tetragonal Mg<sub>5</sub>SeTe<sub>4</sub> in I-4 | PET-OMat-S+D3(BJ) (machine-learned potential) | unit cell volume 628.7 Å³ | number of formula units Z 2
monoclinic ordered Cd<sub>0.5</sub>Hg<sub>0.5</sub>Se<sub>0.5</sub>S<sub>0.25</sub>Te<sub>0.25</sub> in Pm | DFT (LDA) | unit cell volume (8 atoms) 227.2 Å³
HgCdTe2 in Pbam | r2SCAN+rVV10 | cell volume 543.0 Å³ | number of formula units Z 4
tetragonal Mn<sub>2</sub>Ni in P4/nmm | DFT-PBEsol | conventional cell volume 62.18 Å³ | number of formula units Z 2 | volume per atom 10.36 Å³
trigonal GaAl<sub>2</sub>BAs<sub>4</sub> in P3m1 | DFT-PBE | volume of the unit cell (Z = 1) 169.6 Å³
orthorhombic RbAgO<sub>2</sub> in Pmmm | vdW-DF-C09 | unit cell volume (Z = 1) 66.60 Å³ | volume per atom 16.65 Å³
FeRu4Ir3 in Pmn21 | DFT (r2SCAN) | unit cell volume 217.8 Å³ | number of formula units Z 2 | volume per atom 13.61 Å³
Sr2Pt2Al in P3121 | DFT (r2SCAN) | volume of the conventional unit cell 357.9 Å³ | number of atoms in the cell 15
orthorhombic HfNiGe<sub>2</sub> in Pmmn | WC | conventional cell volume 123.7 Å³ | number of atoms in the cell 8
orthorhombic KB<sub>2</sub>H<sub>7</sub> in Pca2<sub>1</sub> | DFT (r2SCAN) | unit cell volume (Z = 4) 424.8 Å³
tetragonal ZrRuIr<sub>6</sub> in P4/mmm | DFT (r2SCAN) | unit-cell volume (8 atoms) 118.6 Å³ | volume per atom 14.82 Å³
orthorhombic FeCoB<sub>2</sub> in Pmc2<sub>1</sub> | PET-OMat-S (machine-learned potential) | cell volume (Z = 2) 62.72 Å³
Rb2CrF4 in I4/mmm | r2SCAN+U | unit cell volume (14 atoms) 240.5 Å³ | volume per atom 17.18 Å³
alpha-Zn3P2 in P42/nmc | DFT (r2SCAN) | unit cell volume (Z = 8) 729.7 Å³
cubic K<sub>2</sub>MgGeF<sub>6</sub> in Fm-3m | DFT (r2SCAN) | volume of the conventional unit cell 586.4 Å³ | number of formula units Z 4
tetragonal Cu<sub>3</sub>AsTe<sub>4</sub> in I-42m | DFT-PBEsol | unit cell volume (16 atoms) 413.4 Å³
tetragonal ScBiO<sub>2</sub>Se in I4mm | DFT-PBEsol | volume of the conventional unit cell (10 atoms) 163.1 Å³
HfTi2S4Se2 in P-3m1 | HSE06+D3(BJ) | cell volume V 178.8 Å³ | number of atoms in the cell 9 | volume per atom 19.87 Å³
zinc-blende GaAs in F-43m | DFT-PBEsol | unit cell volume (Z = 4) 181.6 Å³
monoclinic Na<sub>3</sub>GeTe<sub>3</sub> in C2/c | r2SCAN+rVV10 | unit-cell volume (Z = 8) 1744 Å³ | volume per atom 31.15 Å³
triclinic K<sub>3</sub>ReO<sub>2</sub>(CN)<sub>4</sub> in P-1 | DFT (r2SCAN) | unit cell volume 268.1 Å³ | number of atoms in the cell 14
tetragonal Co<sub>2</sub>Pd<sub>5</sub>Cu in I4/mmm | DFT-PBEsol | conventional cell volume (16 atoms) 213.4 Å³ | volume per atom 13.33 Å³
orthorhombic LiMnRuO<sub>4</sub> in Imma | PBE+U | volume of the conventional unit cell 312.8 Å³ | number of atoms in the cell 28
orthorhombic V<sub>6</sub>Mo<sub>3</sub>TiCr<sub>2</sub> in Immm | hybrid DFT (HSE06) | unit cell volume (24 atoms) 324.9 Å³